tetragonal Y₅Ru₄Rh (P4/mmm) | r²SCAN | E above hull 22 meV per atom | cohesion energy 5.54 eV per atom | total density of states (TDOS) at E_F 0.53 per eV per atom | unrenormalised electronic heat capacity coefficient 12.4 mJ/(mol K²) | crystal density 8.07 g/cm^3
tetragonal HfCr₂Al₅ (I4/mmm) | r²SCAN | E above hull 55 meV per atom | cohesion energy 4.19 eV per atom | total density of states (TDOS) at E_F 0.41 per eV per atom | unrenormalised electronic heat capacity coefficient 7.84 mJ/(mol K²) | crystal density 5.53 g/cm^3 | formation energy with SOC -0.280 eV per atom
orthorhombic BaPtGa₄ (Cmcm) | r²SCAN | E above hull 116 meV per atom | cohesion energy 3.72 eV per atom | total density of states (TDOS) at E_F 0.33 per eV per atom | unrenormalised electronic heat capacity coefficient 4.62 mJ/(mol K²) | crystal density 7.98 g/cm^3 | formation energy with SOC -0.533 eV per atom
orthorhombic Ti₄Ru₃Cu (Pmmm) | r²SCAN | E above hull 43 meV per atom | cohesion energy 5.81 eV per atom | total density of states (TDOS) at E_F 0.62 per eV per atom | unrenormalised electronic heat capacity coefficient 11.68 mJ/(mol K²) | crystal density 8.06 g/cm^3
tetragonal V₄Ga₂N (I4₁/amd) | r²SCAN | E above hull 66 meV per atom | cohesion energy 4.74 eV per atom | total density of states (TDOS) at E_F 0.45 per eV per atom | unrenormalised electronic heat capacity coefficient 7.35 mJ/(mol K²) | crystal density 6.68 g/cm^3
orthorhombic dichromium carbide (Cr2C) (Pnnm) | r²SCAN | E above hull 13 meV per atom | cohesion energy 4.85 eV per atom | total density of states (TDOS) at E_F 0.30 per eV per atom | unrenormalised electronic heat capacity coefficient 2.10 mJ/(mol K²) | crystal density 6.06 g/cm^3
monoclinic Sc₄BiSb₂As (P2/m) | r²SCAN | E above hull 39 meV per atom | cohesion energy 4.43 eV per atom | total density of states (TDOS) at E_F 0.14 per eV per atom | unrenormalised electronic heat capacity coefficient 2.72 mJ/(mol K²) | crystal density 5.97 g/cm^3 | formation energy with SOC -1.129 eV per atom
rhombohedral Mn₃CoSi₄ (R3) | r²SCAN | E above hull 44 meV per atom | cohesion energy 4.47 eV per atom | total density of states (TDOS) at E_F 0.37 per eV per atom | unrenormalised electronic heat capacity coefficient 6.88 mJ/(mol K²) | crystal density 6.07 g/cm^3